La3RuPb (Pm-3m, No. 221) by SOGGA → Poisson's ratio (Hill) 0.294, polycrystalline P-wave velocity 3.503 km/s, polycrystalline shear wave velocity 1.893 km/s, Θ_D (elastic) 200.6 K
Gd2AgSi3 (Fddd, No. 70) by r2SCAN+rVV10 → incompressibility 100 GPa
Nb7Ru (I4/mmm, No. 139) by r²SCAN → incompressibility 194 GPa
NbRuFe4 (F-43m, No. 216) by r²SCAN → average volume per atom 13.2 Å³/atom
CrCu3Te4 (P-43m) by HSE06 → average volume per atom 26.8 Å³/atom
cubic Sc2O3 (Ia-3), F on O's site next to Si on Sc's site by PBE0 → metastable E(0/1−) - E_VBM 5.66 eV, metastable E(1−/2−) - E_VBM 5.69 eV
In2Ga5Al (P-1) by r²SCAN → rigidity modulus 18.7 GPa, Young's modulus 50.1 GPa, Poisson's ratio (μ) 0.34, density ρ 6.12 g cm⁻³, hydrostatic bulk modulus 49.0 GPa, universal anisotropy 2.3
Ta2Ru3Pt2 (C2/m) by r²SCAN → maximum ρλ over the transport axes 17.2 ×10⁻¹⁶ Ω m²
amorphous Ge21As20S59 by r2SCAN+rVV10 (remark: a learned potential made the glass) → density ρ 3.013 g cm⁻³, Young's modulus 15.739 GPa, mean coordination number 2.613, average bond distance 2.273 Å, energy of formation -0.200 eV per atom
InGaAl2N4 (I-42m, No. 121), neutral Ga-site vacancy (VGa), 32 atoms/cell by TASK → theoretical widest band gap in the vicinity of the Fermi level 1.527 eV, theoretical HOMO-LUMO gap 0.203 eV
Pmmn Cu3Al(021) on P-6m2 indium monoselenide (0001) by r2SCAN+rVV10 (remark: this method failed a lab check: work of separation) → work of separation per unit area 0.45 J m-2
Na2TeF6 (P312, No. 149) by TASK (remark: doubtful) → harmonic mean of the directional hole effective masses 4.478 m_0
BaAg2SnTe4 (I222) by r2SCAN+rVV10 → tin electric field gradient (V_zz) 1.35 ×10²¹ V/m², tellurium electric field gradient (V_zz) 42.7 ×10²¹ V/m², Te-site field-gradient asymmetry parameter 0.70
ilmenite-type manganese metastannate by r2SCAN+U+rVV10 → incompressibility 164 GPa [observed: MnSnO3 (perovskite structure, Pnma): bulk modulus = 196 GPa (powder, isothermal, zero-pressure value from 7-20 GPa data, derivative assumed 4, static compression)]
Ge3Te2Se (C2/m), electrons by r2SCAN with spin–orbit coupling (remark: The undoped crystal's own electrons and holes change the coefficient by 10 μV/K or more up to 10¹⁸ per cm³ at 300 K, up to 10¹⁹ at 600 K and up to 10²⁰ at 900 K, and the second set's often at heavier doping and lower temperature too. Those values, of which some even have their sign reversed, hang on the gap, and on giving electrons and holes the same relaxation time. r2SCAN usually makes a gap too narrow. HSE06 gives these bands a gap of 0.31 eV) → Seebeck coefficient at room temperature and a carrier concentration of 1e+18 cm⁻³ -205 μV/K, Seebeck coefficient at room temperature and a carrier concentration of 1e+19 cm⁻³ -222 μV/K, Seebeck coefficient at room temperature and a carrier concentration of 1e+20 cm⁻³ -134 μV/K, Seebeck coefficient at room temperature and a carrier concentration of 1e+21 cm⁻³ -62 μV/K
LaZn3As3 (Pnma), La on Zn's site, site 4c at 0.05 0.25 0.77 by r2SCAN with HSE06 band edges (remark: further charges may be stable) → E(1+/0) - E_VBM 0.44 eV, E_CBM - E(1+/0) 0.01 eV